Calculated properties

At the DFT-r2SCAN level, KZn2ScTe4 (C2/m, No. 12) (remark: without LO-TO splitting) shows a top optical phonon of 244 cm-1.